With r2SCAN, we obtain for Li2MgV3O8 in P4_332, cubic a cell volume (Z = 4) of 564.5 Å³ and a volume per atom of 10.08 Å³.
Calculations on V6PdPt in Pm-3 with PBEsol yield a cell volume (Z = 1) of 107.3 Å³.
Calculations on LuCuSi in P63/mmc with MACE-MPA-0 (machine-learned potential) yield a cell volume (6 atoms) of 104.1 Å³.
With MACE-MPA-0 (machine-learned potential), we obtain for CdMnO2 in R-3m, rhombohedral (remark: not the ground state) a cell volume (hexagonal axes) of 151.7 Å³ and a number of atoms in the cell of 12.
Calculations on Zr3Se5 in P2_1, monoclinic with r2SCAN+rVV10 yield a cell volume (64 atoms) of 1540 Å³.
Calculations on Ti2Nb2Ru in R-3m with LDA yield a cell volume (hexagonal axes, Z = 3) of 232.1 Å³.
With N12, we obtain for Hf4C2TeSe in P-6m2, hexagonal a cell volume (8 atoms) of 126.6 Å³.
With r2SCAN+D3(BJ), we obtain for CH7B3O in P-1, triclinic a cell volume (24 atoms) of 229.4 Å³ and a volume per atom of 9.560 Å³.
Calculations on NbPtAu in Cmcm, orthorhombic with PBEsol yield a cell volume of 193.3 Å³ and a number of formula units Z of 4.
With r2SCAN, we obtain for Li3MgNCl2 in R3m, rhombohedral a cell volume (hexagonal axes, 21 atoms) of 307.2 Å³.
With r2SCAN, we obtain for WCr2 in P6_3/mmc, hexagonal a cell volume of 155.0 Å³ and a number of atoms in the cell of 12.
Calculations on ordered W0.5Mo0.5Se2 in P-6m2, hexagonal with GFN1-xTB (tight binding) yield a cell volume of 116.1 Å³ and a number of atoms in the cell of 6.
Calculations on Ba(N3)Cl in P2_1/m, monoclinic with r2SCAN+rVV10 yield a cell volume of 189.6 Å³ and a number of formula units Z of 2.
With r2SCAN+D3(BJ), we obtain for 2H-NbSe2 in P6_3/mmc, hexagonal a cell volume (6 atoms) of 133.8 Å³.
Calculations on Ca3SiO5 in I4/mcm, tetragonal with MACE-MPA-0 (machine-learned potential) yield a cell volume of 455.9 Å³ and a number of atoms in the cell of 36.
Calculations on Rb2Ca(CO3)2 in R-3m, rhombohedral with r2SCAN yield a cell volume (hexagonal axes) of 483.4 Å³ and a number of atoms in the cell of 33.
Calculations on PbBiNiVO6 in R3 with r2SCAN+U yield a cell volume (hexagonal axes) of 360.0 Å³, a number of atoms in the cell of 30 and a volume per atom of 12.00 Å³.
With r2SCAN, we obtain for Ca2SiSe4 in Ama2, orthorhombic a cell volume (Z = 4) of 732.1 Å³ and a volume per atom of 26.15 Å³.
With PET-MAD-S 1.6 (machine-learned potential), we obtain for LiAlS2 in I-42d, tetragonal a cell volume (Z = 4) of 318.0 Å³.
With HSE06, we obtain for BaMgAsF in P4/nmm, tetragonal a cell volume of 186.2 Å³ and a number of atoms in the cell of 8.
Calculations on Zr2Rh6B in Fm-3m, cubic with r2SCAN+D3(BJ) yield a cell volume of 508.0 Å³ and a number of formula units Z of 4.
Calculations on MgHg3ZnS5 in R3m, rhombohedral with r2SCAN yield a cell volume (hexagonal axes) of 720.2 Å³ and a number of formula units Z of 3.
Calculations on AlB3N2As2 in Pmm2, orthorhombic with r2SCAN+rVV10 yield a cell volume (8 atoms) of 103.2 Å³.
With HSE06+D3, we obtain for Cs2Ba3(P2O7)2 in P212121 a cell volume of 1583 Å³ and a number of atoms in the cell of 92.